Calculations on β-Ga2O3(100) with a V2H overlayer with r²SCAN with HSE06 band edges (remark: this method failed its lab check) yield an electron barrier of 0.83 eV and a hole barrier of 3.35 eV. With r²SCAN+rVV10 with HSE06 band edges, we obtain for a Cu(100) contact to SrTiO3(100), coincidence cell 2 (remark: this method failed a lab check: a barrier's change between two metals on one substrate) an electron barrier of 0.254 eV and a hole barrier of 3.08 eV. Calculations on AlGaN2(0001) with a ZrNi2Si2 overlayer with r²SCAN with HSE06 band edges (remark: this method failed its lab check) yield an electron barrier of 1.23 eV and a hole barrier of 2.95 eV. Calculations on a LiGa(111) contact to Na2Te(111) with r²SCAN+rVV10 with HSE06 band edges (remark: this method failed a lab check: a barrier's change between two metals on one substrate) yield an electron barrier of 0.790 eV and a hole barrier of 1.93 eV. Calculations on In(101) on CaTiO3(100) (orthorhombic perovskite structure) with r²SCAN+rVV10 with HSE06 band edges yield an electron barrier of 0.06 eV. Calculations on a Ti2O3(0001) contact to Li3P(10-10) with r²SCAN+rVV10 with HSE06 band edges (remark: this method failed a lab check: a barrier's change between two metals on one substrate) yield an electron barrier of -0.40 eV and a hole barrier of 1.69 eV. Calculations on a MoN(10-10) contact to Cu3NbS4(100) with r²SCAN+rVV10 with HSE06 band edges (remark: this method failed a lab check: a barrier's change between two metals on one substrate) yield an electron barrier of 1.12 eV and a hole barrier of 1.46 eV. With r²SCAN with HSE06 band edges, we obtain for AlN(000-1) with a Zr3Ir overlayer (remark: this method failed its lab check) an electron barrier of 1.36 eV and a hole barrier of 4.25 eV. Calculations on a NiSi2(111) contact to AlF3(0001), coincidence cell 2 with r²SCAN+rVV10 with HSE06 band edges (remark: this method failed a lab check: a barrier's change between two metals on one substrate) yield an electron barrier of 3.30 eV and a hole barrier of 7.45 eV. With r²SCAN+rVV10 with HSE06 band edges, we obtain for a Ta2N(0001) contact to GaS(0001) (remark: this method failed a lab check: a barrier's change between two metals on one substrate) an electron barrier of 1.49 eV and a hole barrier of 0.79 eV. Calculations on an YIr2(100) contact to CaSb2O6(10-12) with r²SCAN+rVV10 with HSE06 band edges (remark: this method failed a lab check: a barrier's change between two metals on one substrate) yield an electron barrier of 0.24 eV and a hole barrier of 4.56 eV. Calculations on P6/mmm TaB2(0001) on F-43m CuBr(110) with r²SCAN+rVV10 with HSE06 band edges (remark: this method failed a lab check: a barrier's change between two metals on one substrate) yield an electron barrier of 1.19 eV and a hole barrier of 1.00 eV. With r²SCAN with HSE06 band edges, we obtain for Si(001) with a Hf3Si2 overlayer, with Se segregation (remark: this method failed its lab check) an electron barrier of 0.22 eV and a hole barrier of 0.90 eV. With r²SCAN+rVV10 with HSE06 band edges, we obtain for a Mo2GaC(0001) contact to Zn2SnO4(101) [spinel (111)] (remark: this method failed a lab check: a barrier's change between two metals on one substrate) an electron barrier of -0.42 eV and a hole barrier of 3.23 eV. With r²SCAN with HSE06 band edges, we obtain for LaSi on Si(110), with segregated In (remark: this method failed its lab check) an electron barrier of 0.40 eV and a hole barrier of 0.72 eV. With r²SCAN+rVV10 with HSE06 band edges, we obtain for I4/mmm MoSi2(001) on P-3m1 HfSe2(0001) (remark: this method failed a lab check: a barrier's change between two metals on one substrate) an electron barrier of 0.19 eV and a hole barrier of 0.81 eV. With r²SCAN with HSE06 band edges, we obtain for 4H-SiC(000-1) with a HfGe overlayer (remark: this method failed its lab check) an electron barrier of 1.12 eV and a hole barrier of 2.01 eV. Calculations on ZnO(0001) with a HfRh overlayer with r²SCAN with HSE06 band edges (remark: this method failed its lab check) yield an electron barrier of -0.97 eV and a hole barrier of 3.47 eV. With r²SCAN with HSE06 band edges, we obtain for Zr3Ir on Ge(001) (remark: this method failed its lab check) an electron barrier of 0.33 eV and a hole barrier of 0.32 eV. With r²SCAN with HSE06 band edges, we obtain for AlN(000-1) with a Ta overlayer (remark: this method failed its lab check) an electron barrier of 1.98 eV and a hole barrier of 3.63 eV. With r²SCAN+rVV10 with HSE06 band edges, we obtain for Im-3m K(100) on Cmce Ba2PdF6(100) (remark: this method failed a lab check: a barrier's change between two metals on one substrate) an electron barrier of 1.48 eV and a hole barrier of 2.54 eV. Calculations on Cu(111)/WO3(001) with r²SCAN+rVV10 with HSE06 band edges yield an electron barrier of 0.21 eV. With HSE06 hybrid DFT, we obtain for F as an interstitial at the interface of NiGe(212) on Ge(001) (1.55×10¹⁴ per cm²) (remark: another sort of site lies lower; an idealized interface; the same calculation in r2SCAN failed its lab check) an electron barrier of 0.64 eV and a hole barrier of 0.10 eV. Calculations on Sb(0001)/CaF2(111) with r²SCAN+rVV10 with HSE06 band edges yield an electron barrier of 4.18 eV. With r²SCAN with HSE06 band edges, we obtain for GaN(000-1) with a K overlayer (remark: this method failed its lab check) an electron barrier of 3.13 eV and a hole barrier of 0.02 eV. With r²SCAN+rVV10 with HSE06 band edges, we obtain for an ErSb(100) contact to SrPo(100) (remark: this method failed a lab check: a barrier's change between two metals on one substrate; 4f levels left out) an electron barrier of 1.24 eV. Calculations on a WP2(010) contact to triclinic HfZrO4(001) [baddeleyite (001)] with r²SCAN+rVV10 with HSE06 band edges (remark: this method failed a lab check: a barrier's change between two metals on one substrate) yield an electron barrier of 1.55 eV and a hole barrier of 3.82 eV. With r²SCAN+rVV10 with HSE06 band edges, we obtain for Co(0001)/BeO(10−10) an electron barrier of 5.25 eV. With r²SCAN+rVV10 with HSE06 band edges, we obtain for a cubic La(111) contact to Sc2Si2O7(110) (remark: this method failed a lab check: a barrier's change between two metals on one substrate) an electron barrier of 1.05 eV and a hole barrier of 5.33 eV. With r²SCAN+rVV10 with HSE06 band edges, we obtain for a Na(110) contact to SrF2(110), coincidence cell 2 (remark: this method failed a lab check: a barrier's change between two metals on one substrate) an electron barrier of 1.69 eV and a hole barrier of 7.38 eV. With r²SCAN+rVV10 with HSE06 band edges, we obtain for a CoGa3(111) contact to ZnTe(111)B, coincidence cell 3 (remark: this method failed a lab check: a barrier's change between two metals on one substrate) an electron barrier of 1.19 eV and a hole barrier of 0.842 eV. Calculations on ZrSe3 monolayer supported on VN(100) with r²SCAN+rVV10 with HSE06 band edges (remark: the sheet didn't stay whole; this method failed a lab check: a barrier's change between two contacts, against spectra) yield an electron barrier of 0.469 eV and a hole barrier of 0.755 eV.